Simulation summary

Within r2SCAN+rVV10, monoclinic Bi2CdSe4 in C2/m, monoclinic is found to have a formation energy per atom of -0.52 eV atom⁻¹.